DFT results

W3SSe5, freestanding sheet; HSEsol (remark: doubtful); electron affinity χ: 3.44 eV